Calculated properties

Formula, Symmetry, Functional, Result
rhombohedral Ca2Rh3Ga, R-3m, r²SCAN, ρ × λ (worst axis) 17.4 ×10⁻¹⁶ Ω m²
tetragonal Ba2Ag3Ga4Sn, P-4m2, r²SCAN, ρ × λ (worst axis) 37.6 ×10⁻¹⁶ Ω m²
La4Bi3N2, C2/m, r2SCAN+rVV10, ρ × λ (worst axis) 111 ×10⁻¹⁶ Ω m²
orthorhombic Ba2Cu3P4, Ibam, r²SCAN, ρ × λ (worst axis) 39.5 ×10⁻¹⁶ Ω m²
trigonal YScCu2Si2, P-3m1, r²SCAN, ρ × λ (worst axis) 44.5 ×10⁻¹⁶ Ω m²
trigonal Ca2Ni4GeSi, P-3m1, r²SCAN, ρ × λ (worst axis) 37.0 ×10⁻¹⁶ Ω m²
tetragonal SrPd3B, I4mm, r²SCAN, ρ × λ (worst axis) 22.2 ×10⁻¹⁶ Ω m²
monoclinic Ca2Pd9Ga3, C2/c, r²SCAN, ρ × λ (worst axis) 23.6 ×10⁻¹⁶ Ω m²
Mg2Ag3Au4, C2/m, r²SCAN, ρ × λ (worst axis) 12.7 ×10⁻¹⁶ Ω m²
monoclinic Y4Rh, Pm, r²SCAN, ρ × λ (worst axis) 58.4 ×10⁻¹⁶ Ω m²; degree of spin polarization of the current -14 %
orthorhombic Sc4SbP2, Cmcm, r²SCAN, ρ × λ (worst axis) 72.0 ×10⁻¹⁶ Ω m²
hexagonal Mg2IrIn, P63/mmc, r²SCAN, ρ × λ (worst axis) 13.9 ×10⁻¹⁶ Ω m²
monoclinic Pd4Cu5As, C2/m, r²SCAN, ρ × λ (worst axis) 24.1 ×10⁻¹⁶ Ω m²
tetragonal La2Pd3PtSi4, P-4m2, r²SCAN, ρ × λ (worst axis) 32.6 ×10⁻¹⁶ Ω m²
Ac3Bi2Te, Immm, r2SCAN+rVV10, ρ × λ (worst axis) 39.1 ×10⁻¹⁶ Ω m²
tetragonal IrPd2Pt9, P4/mmm, r²SCAN, ρ × λ (worst axis) 7.49 ×10⁻¹⁶ Ω m²